At the r2SCAN with spin–orbit coupling level, Sr₃N₂ (tristrontium dinitride) in R3̄c shows a bandgap (r2SCAN, SOC included) of 0.57 eV.